a (001)-oriented tetragonal MgSbZr surface (I4/mmm) (14.7 Å thick) was studied in r2SCAN+SOC, where its calculated band gap equals 0.00 eV.
rhombohedral Pd3Se2 (R32) (under 2.5 GPa) was studied in HSEsol, where its calculated band gap equals 0.00 eV.
orthorhombic AgAu5Zn2 (Immm) was studied in HSE06, where its calculated band gap equals 0.00 eV.
monoclinic CeDyK2Se4 (P2/m) was studied in HSE06 (remark: 4f levels left out), where its calculated band gap equals 2.78 eV.
tetragonal Cu2GaTi3 (P4/mmm) was studied in r2SCAN, where its calculated band gap equals 0.00 eV.
orthorhombic barium antimonate (BaSb2O6) (Pbam) was studied in HSE06, where its calculated band gap equals 2.57 eV.
rhombohedral Mn2O8Sr3 (R-3m) was studied in r2SCAN+U, where its calculated band gap equals 2.23 eV.
hexagonal CeTlZn (P63/mmc) was studied in r2SCAN, where its calculated band gap equals 0.00 eV.
Within HSE06, cubic AuCuSn (F-43m) is found to have a calculated band gap of 0.00 eV.
tetragonal Au4InMn (P4/mmm) was studied in r2SCAN, where its calculated band gap equals 0.00 eV.
Within HSE06, the (110) surface of HfGeO4 (I41/amd) (11.8 Å film) is found to have a calculated band gap of 5.34 eV.
monoclinic PbSe2Sn (Cm) was studied in HSE06, where its calculated band gap equals 0.93 eV.